DFT results

SnS2 (space group R-3m), isolated sheet, 2 layers thick by r2SCAN+D3(BJ) → cleavage energy 0.30 J/m²
alpha-Nb3Br8, isolated sheet, 1-layer by r2SCAN+D3(BJ) → cleavage energy 0.29 J/m²
VSn2S6 (space group R-3), isolated sheet, 2 layers thick by BEEF-vdW (remark: doubtful: the cells may differ in a second way, such as a distortion that only some of them made, so their differences needn't come from the stated change) → cleavage energy 0.09 J/m²
NbS2 (space group R-3m), sheet, 1 layer by rev-vdW-DF2 → cleavage energy 0.38 J/m²
InGaSe3 (space group Cmc21), isolated sheet, 2 layers thick by rVV10 → cleavage energy 0.35 J/m²
Ga2TeSe (space group C2/m), isolated sheet, 3 layers thick by rVV10 → cleavage energy 0.32 J/m²
Bi2Sb2S3Te3 (space group Pm), isolated sheet, 2 layers thick by r2SCAN+D3(BJ) → cleavage energy 0.28 J/m²
CuZnBi (space group Cmcm), isolated sheet, 1-layer by r2SCAN+D3(BJ) (remark: doubtful: the k-mesh, or the interpolation on it, may be too coarse) → cleavage energy 0.48 J/m²
Mo2SeS3 (space group Pm), isolated sheet, 3 layers thick by r2SCAN+D3(BJ) → cleavage energy 0.47 J/m²
WReSSe3 (space group Pmn21), isolated sheet, 2 layers thick by rVV10 (remark: doubtful: the cells may differ in a second way, such as a distortion that only some of them made, so their differences needn't come from the stated change) → cleavage energy 0.51 J/m²
Nb3TeI7 (space group P3m1), sheet, 3 layers by r2SCAN+D3(BJ) → cleavage energy 0.35 J/m²
Hf2NbSnS8 (space group P2/m), isolated sheet, 1-layer by rVV10 → cleavage energy 0.39 J/m²
H3OBr (space group R3m), isolated sheet, 1-layer by r2SCAN+rVV10 → cleavage energy 0.21 J/m²
SiSTe (space group P21/c), isolated sheet, 1-layer by PET-OMAD-S+D3(BJ) (machine-learned potential) → cleavage energy 0.42 J/m²
Ca2HgBr6 (space group C2/m), sheet, 4 layers by r2SCAN+D3(BJ) → cleavage energy 0.19 J/m²
Ta2Te3 (space group C2/m), isolated sheet, 2 layers thick by rVV10 → cleavage energy 0.46 J/m²
InGaSe2 (space group Pmm2), sheet, 1 layer by HSE06+D3 → cleavage energy 0.19 J/m²
HfZrSnS6 (space group R3), isolated sheet, 1-layer by HSE06+D3 → cleavage energy 0.22 J/m²
AsP (space group P21/m), isolated sheet, 4 layers thick by rVV10 → cleavage energy 0.41 J/m²
Hf2TaS4Se2 (space group C2/m), isolated sheet, 4 layers thick by rVV10 → cleavage energy 0.42 J/m²
Hf2S3Te (space group Pm), isolated sheet, 2 layers thick by HSE06+D3 → cleavage energy 0.24 J/m²
AlPSiS (space group P3m1), isolated sheet, 1-layer by PET-OMat-S+D3(BJ) (machine-learned potential) → cleavage energy 0.33 J/m²
ZrS2IBr (space group P-1), isolated sheet, 2 layers thick by r2SCAN+D3(BJ) → cleavage energy 0.23 J/m²
Hf3SnSe8 (space group P2/m), sheet, 1 layer by PET-MAD-S 1.6+D3(BJ) (machine-learned potential) → cleavage energy 0.33 J/m²
ZrTiS2Se2 (space group P2/m), isolated sheet, 2 layers thick by DFT (LDA) → cleavage energy 0.35 J/m²